DFT results

r2SCAN gives SrNiPdAs$_{2}$ (I4/mmm) a plasma frequency of 3.70 eV, a rms Fermi velocity of 4.71 ×10⁵ m/s, a resistivity times mean free path of 19.2 ×10⁻¹⁶ Ω m², a lowest plasma frequency of 1.99 eV, a highest plasma frequency of 4.30 eV and a resistivity times mean free path along best axis of 14.4 ×10⁻¹⁶ Ω m².

r2SCAN gives Mg$_{2}$TaNi$_{3}$Sb$_{3}$ (Cc) a field gradient Vzz (Ta) of -3.48 ×10²¹ V/m², a field gradient's asymmetry (Ta) of 0.60, a quadrupole coupling size (Ta) of 267 MHz and a highest NQR line (Ta) of 55.0 MHz.

HSE06 predicts that Te$_{\mathrm{i}}$ in CaTe$_{2}$O$_{5}$ (P2$_{1}$/c) has a transition level above valence band (+4/+2) of 1.40 eV, a transition level below conduction band (+4/+2) of 3.32 eV, a transition level above valence band (+2/0) of 2.22 eV, a transition level below conduction band (+2/0) of 2.49 eV, a transition level above valence band (0/-1) of 2.71 eV and a transition level below conduction band (0/-1) of 2.01 eV.

r2SCAN gives ZnCd$_{4}$SSe$_{4}$ (Imm2) a density of 5.346 g/cm³, a mean distance to the nearest neighbour of 2.571 Å, a lattice constant a of 4.209 Å, a lattice constant b of 4.233 Å, a lattice constant c of 30.09 Å and a mean distance from the Zn site to its 4 nearest neighbours of 2.445 Å.